Computed values

LaIrAuGa2 intermetallic in P4/nmm, #129 by r²SCAN => energy above the ground-state hull 27 meV per atom, cohesive energy 4.80 eV atom⁻¹, electronic density of states at the Fermi level N(E_F) 0.64 per eV per atom, Sommerfeld constant without mass enhancement 7.60 mJ/(mol K²), density 11.12 g cm⁻³, formation energy E_f calculated with spin–orbit coupling (SOC) -0.773 eV atom⁻¹
La2Pd3PtGa4 in P-4m2 by r²SCAN => energy above the ground-state hull 20 meV per atom, cohesive energy 4.64 eV atom⁻¹, electronic density of states at the Fermi level N(E_F) 0.65 per eV per atom, Sommerfeld constant without mass enhancement 15.2 mJ/(mol K²), density 9.09 g cm⁻³, formation energy E_f calculated with spin–orbit coupling (SOC) -0.911 eV atom⁻¹
ordered La2ZnGa0.5Al0.5 in R-3m, #166 by r²SCAN => energy above the ground-state hull 32 meV per atom, cohesive energy 3.56 eV atom⁻¹, electronic density of states at the Fermi level N(E_F) 0.90 per eV per atom, Sommerfeld constant without mass enhancement 8.48 mJ/(mol K²), density 6.02 g cm⁻³
Y8Ge5P in I-4, #82 by r²SCAN => energy above the ground-state hull 34 meV per atom, cohesive energy 5.07 eV atom⁻¹, electronic density of states at the Fermi level N(E_F) 0.76 per eV per atom, Sommerfeld constant without mass enhancement 25.1 mJ/(mol K²), density 5.40 g cm⁻³
Ba4Cu3Si20 in Pm-3n by r²SCAN => energy above the ground-state hull 0.0 meV per atom, cohesive energy 4.44 eV atom⁻¹, electronic density of states at the Fermi level N(E_F) 0.37 per eV per atom, Sommerfeld constant without mass enhancement 23.2 mJ/(mol K²), density 3.92 g cm⁻³
sodium plutonium zirconium telluride Na2PuZr2Te6 in C2/m, #12 by r²SCAN+rVV10 => energy above the ground-state hull 31 meV per atom, cohesive energy 4.16 eV atom⁻¹, electronic density of states at the Fermi level N(E_F) 0.43 per eV per atom, Sommerfeld constant without mass enhancement 11.1 mJ/(mol K²), density 5.94 g cm⁻³, formation energy E_f calculated with spin–orbit coupling (SOC) -1.150 eV atom⁻¹
Sr2LaCu6 intermetallic in P6/mmm, #191 by r²SCAN => energy above the ground-state hull 44 meV per atom, cohesive energy 3.50 eV atom⁻¹, electronic density of states at the Fermi level N(E_F) 0.62 per eV per atom, Sommerfeld constant without mass enhancement 13.05 mJ/(mol K²), density 5.95 g cm⁻³
Sc5CuAu4 intermetallic in P4/mmm, #123 by r²SCAN => energy above the ground-state hull 8 meV per atom, cohesive energy 4.51 eV atom⁻¹, electronic density of states at the Fermi level N(E_F) 0.59 per eV per atom, Sommerfeld constant without mass enhancement 13.8 mJ/(mol K²), density 9.45 g cm⁻³, formation energy E_f calculated with spin–orbit coupling (SOC) -0.765 eV atom⁻¹